Simulation summary

La4FeGa3O12 (P-1)
functional: HSE06 hybrid DFT
sizes of the largest moments within atomic spheres (Fe): 4.02 μB

Y2MgMnO6 (P21/c)
functional: HSE06 hybrid DFT
sizes of the largest moments within atomic spheres (Mn): 2.62 μB

LaCuFeO4(O2) (P1)
functional: HSE06 hybrid DFT
sizes of the largest moments within atomic spheres (Fe): 3.82 μB
sizes of the largest moments within atomic spheres (O): 0.33 μB

GeV2I6 (C2/m)
functional: HSE06 hybrid DFT
sizes of the largest moments within atomic spheres (V): 2.71 μB